Calculated properties

r2SCAN run on Lu2Ni14Si3 in R-3m, no. 166 finished: unit cell volume (hexagonal axes, Z = 3) = 680.6 Å³
LDA run on CaAuO2 in C2/m, no. 12 finished: unit cell volume = 212.1 Å³, number of atoms in the cell = 16, volume per atom = 13.25 Å³